Simulation summary

La3BCCl3 (P21/m) by r2SCAN => per-atom electron population of the occupied C(2p) states 3.1, carbon 2p band centre (filled states only, Fermi level at zero) -2.84 eV, per-atom electron population of the occupied Cl(3p) states 5.4, chlorine 3p band centre (filled states only, Fermi level at zero) -5.94 eV
NaLi₂Ru₆O₁₂ (P6̄, no. 174) by r2SCAN => per-atom electron population of the occupied Ru(4d) states 6.2, ruthenium 4d band centre (filled states only, Fermi level at zero) -3.25 eV, per-atom electron population of the occupied O(2p) states 4.9, oxygen 2p band centre (filled states only, Fermi level at zero) -5.13 eV
cubic BaPbO₃ (Pm3̄m, no. 221) by r2SCAN => per-atom electron population of the occupied O(2p) states 5.1, oxygen 2p band centre (filled states only, Fermi level at zero) -1.49 eV
Tl₂CeInCl₆ (P2₁/c, no. 14) by r2SCAN+U => per-atom electron population of the occupied Tl(6s) states 1.9, centroid of the occupied Tl 6s PDOS (E_VBM = 0) -4.28 eV, per-atom electron population of the occupied Tl(6p) states 0.7, per-atom electron population of the occupied Ce(5d) states 1.5, per-atom electron population of the occupied Ce(4f) states 1.2, centroid of the occupied Ce 4f PDOS (E_VBM = 0) -0.17 eV
SrMnZr₂N₄ (Cmcm, no. 63) by r2SCAN => per-atom electron population of the occupied Mn(3d) states 5.3, manganese 3d band centre (filled states only, Fermi level at zero) -3.00 eV, per-atom electron population of the occupied Zr(4d) states 2.2, zirconium 4d band centre (filled states only, Fermi level at zero) -4.10 eV, per-atom electron population of the occupied N(2p) states 4.3, nitrogen 2p band centre (filled states only, Fermi level at zero) -3.93 eV
HfTi₅Ga₆ (Immm, no. 71) by r2SCAN => per-atom electron population of the occupied Hf(5d) states 3.3, hafnium 5d band centre (filled states only, Fermi level at zero) -2.26 eV, per-atom electron population of the occupied Ti(3d) states 2.9, titanium 3d band centre (filled states only, Fermi level at zero) -1.46 eV, per-atom electron population of the occupied Ga(4s) states 1.1, gallium 4s band centre (filled states only, Fermi level at zero) -6.99 eV
ordered ScMg₂.₅Zn₀.₅ (Amm2, no. 38) by r2SCAN => per-atom electron population of the occupied Sc(3d) states 2.3, scandium 3d band centre (filled states only, Fermi level at zero) -1.02 eV, per-atom electron population of the occupied Zn(3d) states 10, zinc 3d band centre (filled states only, Fermi level at zero) -7.03 eV
Ti₄Zn₃Al (Pmmm, no. 47) by r2SCAN => per-atom electron population of the occupied Ti(3d) states 3.1, titanium 3d band centre (filled states only, Fermi level at zero) -1.55 eV, per-atom electron population of the occupied Zn(3d) states 9.9, zinc 3d band centre (filled states only, Fermi level at zero) -7.27 eV, per-atom electron population of the occupied Al(3p) states 2.9, aluminum 3p band centre (filled states only, Fermi level at zero) -2.88 eV
TiW₂B₂ (P4/mbm, no. 127) by r2SCAN => per-atom electron population of the occupied Ti(3d) states 2.9, titanium 3d band centre (filled states only, Fermi level at zero) -2.74 eV, per-atom electron population of the occupied W(5d) states 4.9, tungsten 5d band centre (filled states only, Fermi level at zero) -3.64 eV, per-atom electron population of the occupied B(2p) states 2.6, boron 2p band centre (filled states only, Fermi level at zero) -4.84 eV
Ba3Ag2Sn3 (Cmcm) by r2SCAN => per-atom electron population of the occupied Sn(5p) states 3.6, tin 5p band centre (filled states only, Fermi level at zero) -1.42 eV
Tl₄YAc₃Te₈ (R3̄m, no. 166) by r2SCAN+rVV10 => per-atom electron population of the occupied Tl(6s) states 1.9, centroid of the occupied Tl 6s PDOS (E_VBM = 0) -4.91 eV, per-atom electron population of the occupied Tl(6p) states 1.0, per-atom electron population of the occupied Y(4d) states 1.7, per-atom electron population of the occupied Ac(6d) states 1.9, per-atom electron population of the occupied Ac(5f) states 0.4
CeOBr₂ (P6₃/mmc, no. 194) by r2SCAN+rVV10 => per-atom electron population of the occupied Br(4p) states 5.2, centroid of the occupied Br 4p PDOS (E_VBM = 0) -1.51 eV
Y₄Rh₉Ge₅ (R3̄m, no. 166) by r2SCAN => per-atom electron population of the occupied Y(4d) states 1.9, yttrium 4d band centre (filled states only, Fermi level at zero) -2.60 eV, per-atom electron population of the occupied Rh(4d) states 8.4, rhodium 4d band centre (filled states only, Fermi level at zero) -2.79 eV, per-atom electron population of the occupied Ge(4s) states 1.3, germanium 4s band centre (filled states only, Fermi level at zero) -9.71 eV
Y₂Bi₂O₇ (P2₁, no. 4) by r2SCAN => per-atom electron population of the occupied Y(4d) states 1.1, centroid of the occupied Y 4d PDOS (E_VBM = 0) -3.88 eV, per-atom electron population of the occupied Bi(6s) states 1.4, centroid of the occupied Bi 6s PDOS (E_VBM = 0) -9.20 eV, per-atom electron population of the occupied Bi(6p) states 1.2, centroid of the occupied Bi 6p PDOS (E_VBM = 0) -4.99 eV
CsRbTiTe3 (C2/m) by r2SCAN+rVV10 => per-atom electron population of the occupied Cs(5p) states 6.0, centroid of the occupied Cs 5p PDOS (E_VBM = 0) -8.14 eV, per-atom electron population of the occupied Rb(4p) states 6.0, centroid of the occupied Rb 4p PDOS (E_VBM = 0) -10.79 eV, per-atom electron population of the occupied Ti(3d) states 2.7, centroid of the occupied Ti 3d PDOS (E_VBM = 0) -1.46 eV
C₁₃H₁₈N₂O (P2₁, no. 4) by r2SCAN+rVV10 => per-atom electron population of the occupied C(2p) states 2.8, centroid of the occupied C 2p PDOS (E_VBM = 0) -5.44 eV, per-atom electron population of the occupied H(1s) states 0.7, centroid of the occupied H 1s PDOS (E_VBM = 0) -5.84 eV, per-atom electron population of the occupied O(2p) states 4.7, centroid of the occupied O 2p PDOS (E_VBM = 0) -3.45 eV
MgAg₃Zn₂ (Cmmm, no. 65) by r2SCAN => per-atom electron population of the occupied Ag(4d) states 9.9, silver 4d band centre (filled states only, Fermi level at zero) -5.43 eV, per-atom electron population of the occupied Zn(3d) states 10, zinc 3d band centre (filled states only, Fermi level at zero) -7.78 eV
BaAu₂Bi₄ (P4₂/mnm, no. 136) by r2SCAN+rVV10 => per-atom electron population of the occupied Ba(5p) states 6.0, barium 5p band centre (filled states only, Fermi level at zero) -14.11 eV, per-atom electron population of the occupied Au(5d) states 9.7, gold 5d band centre (filled states only, Fermi level at zero) -4.82 eV, per-atom electron population of the occupied Bi(6s) states 1.9, bismuth 6s band centre (filled states only, Fermi level at zero) -10.98 eV
NiPtSbO₆ (P4₂nm, no. 102) by r2SCAN+U => per-atom electron population of the occupied Ni(3d) states 8.1, nickel 3d band centre (filled states only, Fermi level at zero) -2.86 eV, per-atom electron population of the occupied Pt(5d) states 7.4, platinum 5d band centre (filled states only, Fermi level at zero) -4.47 eV, per-atom electron population of the occupied Sb(5s) states 0.7, antimony 5s band centre (filled states only, Fermi level at zero) -8.79 eV
La₂Ni₃Ga₄Al (P4̄m2, no. 115) by r2SCAN => per-atom electron population of the occupied La(5d) states 2.2, lanthanum 5d band centre (filled states only, Fermi level at zero) -2.40 eV, per-atom electron population of the occupied La(4f) states 0.2, lanthanum 4f band centre (filled states only, Fermi level at zero) -1.52 eV, per-atom electron population of the occupied Ni(3d) states 8.9, nickel 3d band centre (filled states only, Fermi level at zero) -1.66 eV
La₆InTe₅ (C2/m, no. 12) by r2SCAN+rVV10 => per-atom electron population of the occupied La(5d) states 2.1, lanthanum 5d band centre (filled states only, Fermi level at zero) -2.72 eV, per-atom electron population of the occupied La(4f) states 0.2, lanthanum 4f band centre (filled states only, Fermi level at zero) -1.98 eV, per-atom electron population of the occupied In(5s) states 1.2, indium 5s band centre (filled states only, Fermi level at zero) -5.14 eV
Zr₃NiPd₃As₄ (Pm, no. 6) by r2SCAN => per-atom electron population of the occupied Zr(4d) states 3.0, zirconium 4d band centre (filled states only, Fermi level at zero) -2.98 eV, per-atom electron population of the occupied Ni(3d) states 8.9, nickel 3d band centre (filled states only, Fermi level at zero) -2.12 eV, per-atom electron population of the occupied Pd(4d) states 9.2, palladium 4d band centre (filled states only, Fermi level at zero) -3.84 eV
Hf₂Pd₃CuAl₂ (P3m1, no. 156) by r2SCAN => per-atom electron population of the occupied Al(3p) states 2.5, aluminum 3p band centre (filled states only, Fermi level at zero) -3.10 eV
Ca₂CuTeO₆ (P2₁/c, no. 14) by r2SCAN+U => per-atom electron population of the occupied Cu(3d) states 9.2, centroid of the occupied Cu 3d PDOS (E_VBM = 0) -3.46 eV, per-atom electron population of the occupied Te(5s) states 0.7, centroid of the occupied Te 5s PDOS (E_VBM = 0) -9.39 eV, per-atom electron population of the occupied Te(5p) states 1.2, centroid of the occupied Te 5p PDOS (E_VBM = 0) -5.40 eV